TiV3In2Si2 (P3m1)
functional: r2SCAN
density: 5.835 g/cm³
mean distance to the nearest neighbour: 2.500 Å
lattice constant a: 3.364 Å
lattice constant c: 14.13 Å
mean distance from the Si site to its 6 nearest neighbours: 2.385 Å

CsK2RuCl8 (P2/m)
functional: r²SCAN+rVV10
states at the Fermi level per eV per atom of its element (Ru 4d): 0.84
states at the Fermi level per eV per atom of its element (Cl 3p): 0.12

Na3HCl2 (P-3m1)
functional: LDA
mean electronic relative permittivity: 2.805
long-wavelength refractive index (mean over directions): 1.675
birefringence (extraordinary less ordinary index): -0.028

C24H16Cd2N14O6 (P-1)
functional: r²SCAN+rVV10
electrons per atom (filled shells, N 2p): 3.2
band centre from the valence band top (filled shells, N 2p): -4.66 eV
electrons per atom (filled shells, H 1s): 0.7
band centre from the valence band top (filled shells, H 1s): -6.13 eV

Na4RuH6 (R-3c)
functional: r2SCAN
static dielectric constant: 10

ordered Zr0.8Ti0.2N (I4/m)
functional: r2SCAN
smallest cell that fits diamond(001) within 2%: 51 Å²
strain at the best simple match to diamond(001): 11.1 %

Pd2Ge2TeSe (P21)
functional: PET-OMat-S (machine-learned potential)
volume: 20 Å³ per atom

GeBiTe2Se (C2), +1% biaxial strain in the (001) plane
functional: LDA
lowest optical phonon at the zone centre (negative if imaginary): 22.30 cm⁻¹

Sr2Zn3Al2 (C2/m)
functional: r2SCAN
wavelength (dip in reflectance): 700 nm
reflectance (dip in reflectance): 58 %

Pb2O3 (lead sesquioxide) (Cmcm), free carriers (electrons)
functional: HSE06 with spin–orbit coupling
Seebeck coefficient at 900 K (doping 1e+18 per cm³): -541 μV/K
Seebeck coefficient at 900 K (doping 1e+19 per cm³): -345 μV/K
Seebeck coefficient at 900 K (doping 1e+20 per cm³): -164 μV/K

Ti2Nb5Rh (Pbam)
functional: r2SCAN
reflectance (450 nm): 55 %
reflectance (550 nm): 60 %
reflectance (633 nm): 64 %
reflectance (650 nm): 65 %

Si (silicon), N_Si–Zn_Si center
functional: HSE06
binding energy (positive if they attract) (Fermi level at the valence band's top): 1.56 eV
binding energy (positive if they attract) (Fermi level at mid-gap): 2.09 eV
binding energy (positive if they attract) (Fermi level at the conduction band's bottom): 1.36 eV
binding energy (positive if they attract) (between neutral defects): 2.03 eV

AgCu2SbSe4 (I-42m), (001) surface, terminated by half a plane of Cu over 2 Se
functional: r2SCAN
outer atoms move out from slab middle (Cu): -1.24 Å

Ta7Si (P63/mmc)
functional: r2SCAN
volume: 18 Å³ per atom

Al5PAsSb3 (Imm2), at 3 GPa
functional: DSH
calculated band gap: 1.7 eV

Sr2Al3Ge4 (Cmce)
functional: r2SCAN
colour CIELAB (L*): 82
colour CIELAB (a*): 0.00
colour CIELAB (b*): 1
colour CIELAB (C*): 1

MgZnPtO4 (Imma)
functional: r2SCAN
elastic constant (C44): 77.2 GPa
elastic constant (C55): 62.4 GPa
elastic constant (C66): 52.4 GPa

LuB2C2 (P4/mbm)
functional: r2SCAN
states at the Fermi level per eV per atom of its element (Lu 5d): 0.42
states at the Fermi level per eV per atom of its element (Lu 4f): 0.002
states at the Fermi level per eV per atom of its element (B 2p): 0.084
states at the Fermi level per eV per atom of its element (C 2p): 0.061

double perovskite Ca2InTaO6, at 300 K
functional: r2SCAN
frequency below which heat is carried in 100 nm grains (50%): 79 cm-1
frequency below which heat is carried in 100 nm grains (90%): 273 cm-1

SrCoF6 (R-3m)
functional: r²SCAN+U
density: 4.45 g/cm³
energy above competing phases: -89 meV/atom

MgAg6Al2 (P42/mnm)
functional: r2SCAN
mean Bader basin volume (Mg): 5.7 Å³
mean Bader basin volume (Ag): 20.1 Å³
mean Bader basin volume (Al): 12.6 Å³

MgSnO2 (I4mm), -0.5% biaxial strain in the (100) plane
functional: HSE06+D3
lowest optical phonon at the zone centre (negative if imaginary): 221.8 cm⁻¹

cubic Rb2Se (111) contacted by hexagonal YGa2 (0001)
functional: r²SCAN+rVV10 with HSE06 band edges
remark: this method failed a lab check: a barrier's change between two metals on one substrate
electron barrier: 0.09 eV
hole barrier: 2.54 eV

LaFe4Si2 (I4/mmm)
functional: r2SCAN
formation energy: -0.2 eV per atom